Computed values

We ran HSE03 on P1 Sc4 Se3 (Pm3̄m) and found that its volume is 19.7 Å³ per atom.
When manganese gallium nitride (Pm3̄m) (double counting: fixed, bands: pbesol, kelvin: 600) is calculated with PBEsol+DMFT at 600 K with no U on the anions and a fixed double counting, paramagnetic, the paramagnet's gap by DMFT is 0.0 eV, the paramagnet's largest lasting local moment along one axis by DMFT is 2.79 μB and the largest instantaneous local moment along one axis by DMFT is 3.17 μB.